{"compound": "Pb2STe", "space_group": "P3m1", "method": "MACE-MPA-0 (machine-learned potential)", "unit-cell volume [Å³]": 129.8, "number of atoms in the cell": 4}
{"compound": "orthorhombic calcium thiosilicate", "space_group": "Fddd", "method": "r2SCAN+D3(BJ)-ATM", "unit-cell volume [Å³]": 1336, "number of atoms in the cell": 56, "volume per atom [Å³]": 23.85}